Simulation summary

* CsMnSe$_{2}$ (C2/c, #15): r2SCAN+rVV10 shifted to the HSE06 gap refractive index in the long-wavelength limit 2.46, electronic contribution to the dielectric constant 6.04, refractive index at a wavelength of 589 nm 2.57, birefringence Δn at long wavelengths 0.543, birefringence Δn at 589 nm 0.965, photon energy at which the direct absorption coefficient reaches 1 μm⁻¹ 1.14 eV
* Ca2PbGe3O9 (P-1), no spin: r2SCAN volume 14.2 Å3/atom